Calculated properties

At the r2SCAN meta-GGA level, Zn2Rh4TiMg (P4/mmm, no. 123) shows a S_vib(50 K) of 16.0 J/(mol K), a S_vib(100 K) of 70.4 J/(mol K), a S_vib(200 K) of 172.0 J/(mol K), a S_vib(298 K) of 243.2 J/(mol K), a S_vib(600 K) of 377.6 J/(mol K) and a S_vib(1000 K) of 478.4 J/(mol K).
According to r²SCAN+rVV10, BaInBF6 (P1, no. 1) has a S_vib(50 K) of 45.0 J/(mol K), a S_vib(100 K) of 106.2 J/(mol K), a S_vib(200 K) of 199.8 J/(mol K), a S_vib(298 K) of 266.4 J/(mol K), a S_vib(600 K) of 402.3 J/(mol K) and a S_vib(1000 K) of 510.3 J/(mol K).
At the r2SCAN meta-GGA level, orthorhombic dicalcium silicide (Ca2Si) shows a S_vib(50 K) of 8.1 J/(mol K), a S_vib(100 K) of 30.3 J/(mol K), a S_vib(200 K) of 69.9 J/(mol K), a S_vib(298 K) of 96.9 J/(mol K), a S_vib(600 K) of 147.6 J/(mol K) and a S_vib(1000 K) of 185.4 J/(mol K).
At the r2SCAN meta-GGA level, ordered Ga0.75Al0.25N (P-43m, no. 215) shows a S_vib(50 K) of 1.0 J/(mol K), a S_vib(100 K) of 5.4 J/(mol K), a S_vib(200 K) of 17.2 J/(mol K), a S_vib(298 K) of 28.8 J/(mol K), a S_vib(600 K) of 56.6 J/(mol K) and a S_vib(1000 K) of 80.4 J/(mol K).
At the r2SCAN meta-GGA level, half-Heusler BiNiLu shows a S_vib(50 K) of 15.0 J/(mol K), a S_vib(100 K) of 45.9 J/(mol K), a S_vib(200 K) of 90.3 J/(mol K), a S_vib(298 K) of 118.8 J/(mol K), a S_vib(600 K) of 170.1 J/(mol K) and a S_vib(1000 K) of 208.2 J/(mol K).
According to r2SCAN meta-GGA, cubic perovskite rubidium magnesium fluoride (RbMgF3) (Pm-3m, no. 221) has a S_vib(50 K) of 7.0 J/(mol K), a S_vib(100 K) of 31.0 J/(mol K), a S_vib(200 K) of 83.0 J/(mol K), a S_vib(298 K) of 123.5 J/(mol K), a S_vib(600 K) of 204.5 J/(mol K) and a S_vib(1000 K) of 267.0 J/(mol K).
According to r2SCAN meta-GGA, RhSr2F7 (P21/c, no. 14) has a S_vib(50 K) of 24 J/(mol K), a S_vib(100 K) of 79 J/(mol K), a S_vib(200 K) of 183 J/(mol K), a S_vib(298 K) of 263 J/(mol K), a S_vib(600 K) of 423 J/(mol K) and a S_vib(1000 K) of 547 J/(mol K).
At the r²SCAN+rVV10 level, CdLuCsTe3 (Cmcm, no. 63) shows a S_vib(50 K) of 64.8 J/(mol K), a S_vib(100 K) of 142.2 J/(mol K), a S_vib(200 K) of 237.6 J/(mol K), a S_vib(298 K) of 295.8 J/(mol K), a S_vib(600 K) of 399.0 J/(mol K) and a S_vib(1000 K) of 475.2 J/(mol K).
At the r2SCAN meta-GGA level, CuBSe2 (C2/m, no. 12) shows a S_vib(50 K) of 16.8 J/(mol K), a S_vib(100 K) of 44.8 J/(mol K), a S_vib(200 K) of 89.6 J/(mol K), a S_vib(298 K) of 121.6 J/(mol K), a S_vib(600 K) of 184.8 J/(mol K) and a S_vib(1000 K) of 234.0 J/(mol K).
At the r2SCAN meta-GGA level, PdInF6 (P-1) shows a S_vib(50 K) of 18.4 J/(mol K), a S_vib(100 K) of 60.8 J/(mol K), a S_vib(200 K) of 140.8 J/(mol K), a S_vib(298 K) of 204.0 J/(mol K), a S_vib(600 K) of 331.2 J/(mol K) and a S_vib(1000 K) of 429.6 J/(mol K).
At the r2SCAN meta-GGA level, RbMgCO3F (P-62m, no. 189) shows a S_vib(50 K) of 18.9 J/(mol K), a S_vib(100 K) of 54.6 J/(mol K), a S_vib(200 K) of 114.8 J/(mol K), a S_vib(298 K) of 160.3 J/(mol K), a S_vib(600 K) of 256.2 J/(mol K) and a S_vib(1000 K) of 337.4 J/(mol K).
At the r2SCAN meta-GGA level, MoN (P63/mmc) shows a S_vib(50 K) of 1.0 J/(mol K), a S_vib(100 K) of 6.6 J/(mol K), a S_vib(200 K) of 21.2 J/(mol K), a S_vib(298 K) of 34.6 J/(mol K), a S_vib(600 K) of 64.4 J/(mol K) and a S_vib(1000 K) of 88.8 J/(mol K).